MACE-MPA-0 (machine-learned potential) predicts that Ba2RuSnO6 (P4/mmm, No. 123) has a conventional cell volume of 141.1 Å³ and a number of atoms in the cell of 10.
PBEsol predicts that barium triselenide (BaSe3) (Cmcm, No. 63) has a cell volume (Z = 4) of 513.5 Å³.
r2SCAN gives Ti4PdZn (P4/mmm, No. 123) a unit cell volume of 95.88 Å³ and a number of atoms in the cell of 6.
MACE-MPA-0 (machine-learned potential) gives half-Heusler LuPtSb (F-43m) a unit cell volume (12 atoms) of 276.0 Å³.
PET-OMat-S (machine-learned potential) predicts that BaCu3 (R-3m, No. 166) has a unit cell volume (hexagonal axes, Z = 3) of 261.0 Å³ and a volume per atom of 21.75 Å³.
EAM (force field) predicts that W4Ag (I4/mmm) has a volume of the unit cell of 163.9 Å³, a number of atoms in the cell of 10 and a volume per atom of 16.39 Å³.
r2SCAN gives Y3ReC3 (Cmcm, No. 63) a volume of the unit cell (Z = 4) of 469.8 Å³.
PBEsol predicts that MoWAl6 (P4/mmm) has a volume of the unit cell (8 atoms) of 119.0 Å³.
PBE+D3(BJ) predicts that In2SeS (P-6m2, No. 187) has a cell volume of 221.6 Å³ and a number of formula units Z of 2.
LDA predicts that AlGaTe3 (Cc) has a conventional cell volume of 596.6 Å³ and a number of atoms in the cell of 20.
r2SCAN predicts that hexagonal perovskite Ba5Nb4O15 has a cell volume V of 345.6 Å³ and a number of formula units Z of 1.
SevenNet-l3i5 (machine-learned potential) predicts that Pb2Bi2Te5 (Cm) has a unit-cell volume of 675.5 Å³ and a number of atoms in the cell of 18.
PBE gives Hg2PBr (R-3m) a conventional cell volume (hexagonal axes) of 300.1 Å³ and a number of formula units Z of 3.
optB88-vdW predicts that Na2CdGe2S6 (Cc, No. 9) has a unit-cell volume (Z = 4) of 1068 Å³.
r2SCAN+rVV10 predicts that Sr2ScO3Cl (P4/nmm, No. 129) has a unit cell volume of 231.8 Å³ and a number of atoms in the cell of 14.
r2SCAN predicts that NaSbBr6 (R-3) has a unit-cell volume (hexagonal axes, 24 atoms) of 774.7 Å³ and a volume per atom of 32.28 Å³.
r2SCAN predicts that MgS (R3m) has a cell volume (hexagonal axes) of 544.6 Å³, a number of atoms in the cell of 24 and a volume per atom of 22.69 Å³.
r2SCAN+U+rVV10 predicts that Ag2MnTeO6 (R3) has a cell volume (hexagonal axes, Z = 3) of 377.1 Å³ and a volume per atom of 12.57 Å³.
HISS gives NbIrTiAl (F-43m) (remark: not the ground state) a volume of the unit cell of 247.4 Å³ and a number of formula units Z of 4.
MACE-MPA-0 (machine-learned potential) gives NaBiSn2O6 (P4mm, No. 99) a unit cell volume (Z = 1) of 140.2 Å³ and a volume per atom of 14.02 Å³.
r2SCAN predicts that TiVMo6 (P4/mmm) has a cell volume V of 122.2 Å³ and a number of formula units Z of 1.
optB88-vdW gives Ba2CuSe3 (Immm, No. 71) a unit cell volume (Z = 2) of 364.1 Å³.
r2SCAN gives Mg2Ni6BH (Fm-3m) a unit cell volume (40 atoms) of 412.4 Å³.
r2SCAN gives TiWRu2 (Cmcm) a unit cell volume (Z = 4) of 233.8 Å³.